According to an index that was given by hand, half-Heusler LiAlSi (gap: HSE06, wavelength: 365, period: 100, width: 30, height: 150) (remark: with an index that was given by hand) has a wire-grid extinction ratio at 365 nm of 47.4 dB, a wire-grid transmittance at 365 nm of 59 %, a film's refractive index n at 365 nm of 4.16 and a film's extinction coefficient k at 365 nm of 3.50.